Computed values

## Al2BiSb [I-42d], hole self-trapping
r²SCAN+rVV10 results
remark: no self-trapped carrier was found
stabilisation energy of the self-trapped state: 0.00 eV